DFT results

With PET-OMat-S (machine-learned potential), we obtain for ZrRhCoAl (F-43m) (remark: not the ground state) a unit cell volume of 240.9 Å³ and a number of formula units Z of 4.
With PBE+D3(BJ), we obtain for gray selenium (remark: doubtful: it relaxed to a cell whose proportions differ from the given one's by over 8%) a cell volume (3 atoms) of 73.32 Å³.
With PBE, we obtain for cubic lithium zinc phosphide (F-43m) a unit-cell volume of 189.8 Å³ and a number of formula units Z of 4.
Calculations on K4As2O7I2 (C2) with r2SCAN yield a unit cell volume (Z = 2) of 713.4 Å³ and a volume per atom of 23.78 Å³.